BiSb2Se4 in Cmcm
functional: hybrid DFT (HSE06)
theoretical E_gap: 0.00 eV

CrInPd14 in P4/mmm
functional: DFT (r2SCAN)
magnitude of the In quadrupole coupling constant: 11.5 MHz
position of the highest-frequency peak in the indium NQR spectrum: 1.91 MHz

C15H18N2O3 in P-1
functional: r2SCAN+rVV10 shifted to the HSE06 gap
direct absorption onset at α = 1 μm⁻¹: 2.96 eV
theoretical absorption onset relative to the band gap: 0.11 eV
direct absorption onset at α = 10 μm⁻¹: 3.55 eV
α_dir(589 nm): 0.00 per μm
ideal solar cell efficiency η (thickness L = 0.5 μm, direct absorption): 4.2 %

Ga2IrLa in P21/m
functional: DFT (r2SCAN)
compression modulus: 87 GPa

a-C-Si (20 at.% Si, balance C, 3.013 g/cc)
functional: r2SCAN+rVV10
remark: a learned potential made the glass
pressure in the simulation cell: 6.6 GPa

IrTi2 in Cmcm
functional: DFT (r2SCAN)
absorption cross section per unit volume of a small sphere in water from 400 to 700 nm: 11 μm²/μm³
absorption cross section per unit volume of a small sphere in water from 700 to 1350 nm: 3.0 μm²/μm³

Pm-3n V3Sb(111) on P63/mmc MoTe2(0001)
functional: r2SCAN+rVV10
d_min (film–substrate): 2.74 angstrom
interfacial dipole energy: -0.583 eV

MnTiV2 in Immm
functional: PBEsol+DMFT
max. long-lived d moment (PM state): 0.247 μ_B
largest instantaneous d-shell moment m_inst: 1.907 μ_B
effective mass enhancement: 1.287

C18H12Dy2O14(110) slab in P-1, terminated by H (out of HO) over O (out of HO), half a plane of H, H (out of HO), O (out of HO) and 2 C, from the bulk band edges
functional: hybrid DFT (HSE06)
remark: 4f levels left out
conduction band minimum below the vacuum level: 3.35 eV

BaCaCo4Ga8Mg4Sr2 in I4/mmm
functional: hybrid DFT (HSE06)
ΔE_f: -0.16 eV/atom

Li3Ga2 in R-3m
functional: DFT (r2SCAN)
L*: 74
redness (a*): 0.00
CIE 1976 b* coordinate: -5
chroma in the CIE L*a*b* colour space: 5

CsGaHO10P3 in Pca21
functional: DFT (r2SCAN)
energy above the hull (EAH): 0.0 meV atom⁻¹
cohesive energy E_c: 5.05 eV/atom
theoretical density: 3.28 g/cm3
experiment: CsGaHO10P3 (orthorhombic): density = 3.302 g/cm³ (calculated from X-ray cell)

PtTe6Ti3 in R-3
functional: DFT (r2SCAN)
elastic shear modulus: 28.5 GPa
Young's modulus: 72.8 GPa
transverse contraction ratio: 0.28
theoretical density: 7.31 g/cm3
modulus of hydrostatic compression: 54.6 GPa
universal anisotropy index A^U: 0.34

Mg2PRh2 in P4/mbm
functional: DFT (r2SCAN)
atomic volume: 15.7 A^3/atom

AlCuRu2 in R-3m, fixed Ru2NiCu cell
functional: DFT-PBEsol
min. optical phonon freq. at Γ (imag. as negative): 80.65 1/cm

CuInPoSe in I212121
functional: r2SCAN+rVV10
wavelength of the reflectance dip: 470 nm
reflectance at the dip: 29 %

NaBaAgHfS4 in P-42c
functional: MACE-MPA-0 (machine-learned potential)
ΔE_f: -1.33 eV/atom

B3LiS6Sr in Cc
functional: DFT (r2SCAN)
remark: signs depend on the cell's orientation
purely electronic Pockels coefficient r62: -0.93 pm/V
purely electronic Pockels coefficient r51: -0.31 pm/V
purely electronic Pockels coefficient r21: -0.88 pm/V
purely electronic Pockels coefficient r11: 0.77 pm/V
purely electronic Pockels coefficient r31: -0.06 pm/V
purely electronic Pockels coefficient r42: 0.47 pm/V

LaNiPtZn in R3m
functional: DFT (r2SCAN)
compression modulus: 91 GPa

monolayer WSSe (S side down) on Ti2CCl2
functional: r2SCAN+rVV10 with HSE06 band edges
remark: this method failed a lab check: a barrier's change between two contacts, against spectra
n-type barrier height: 0.733 eV
p-type barrier height: 1.197 eV

Bi6CoO16S2 in C2
functional: r2SCAN+U and HSE06
largest longitudinal piezoelectric stress constant: 1.35 C/m²
maximum longitudinal piezoelectric strain coefficient: 15.6 pC/N
highest piezoelectric d constant for shear deformation: 20.5 pC/N
magnitude of the hydrostatic piezoelectric coefficient d_h: 14.7 pC/N
largest longitudinal piezoelectric voltage constant: 72.9 mV m/N
maximum thickness-mode electromechanical coupling coefficient k_t²: 9.7 %

Pd4Ag3Au4 in Immm
functional: DFT (r2SCAN)
mean imaginary dielectric constant ε₂ due to interband transitions at wavelengths of 800 to 2500 nm: 28

LaMoO5 in P21/c
functional: DFT (r2SCAN)
elastic shear modulus: 18.5 GPa
Young's modulus: 49.0 GPa
transverse contraction ratio: 0.33
theoretical density: 4.56 g/cm3
modulus of hydrostatic compression: 39.3 GPa
universal anisotropy index A^U: 3.2

Br4K2Te in I4/mmm
functional: r2SCAN+rVV10
effective mass of conduction electrons within the a–b plane: 0.42 m_0
conduction-band effective mass along c: 5.4 m_0

AlCuSeTe in I212121
functional: r2SCAN+rVV10
atomic volume: 24.1 A^3/atom

CaIrNi4 in Cmmm
functional: DFT (r2SCAN)
density of states at the Fermi level: 0.97 per eV per atom

Fd-3m LaMg2(111) on Pm-3m LaZn(111)
functional: r2SCAN+rVV10
ideal work of separation: 1.93 J/m²
d_min (film–substrate): 2.71 angstrom
contact potential difference Φ(LaMg2) − Φ(LaZn): -0.32 eV

Ta2Ti2WRu3 in P4mm
functional: DFT-PBEsol
compression modulus: 244 GPa

GeInPt in P4/nmm
functional: DFT (r2SCAN)
theoretical band gap in the presence of spin-orbit coupling: 0.00 eV

FePtNi in I4mm
functional: MS1
theoretical E_gap: 0.00 eV

C10H7F2N3O in P-1, at 0.5 GPa
functional: HSE06+D3
d_max from N to its first coordination shell: 1.434 angstrom
relative volume change: -3.311 %

SrV2O6 in Pnma, at 300 K
functional: DFT (r2SCAN)
median mean free path of heat-carrying phonons: 12 nm
median group velocity v_g of the heat carriers: 2.7 km/s
median τ_ph (heat carriers): 4.7 ps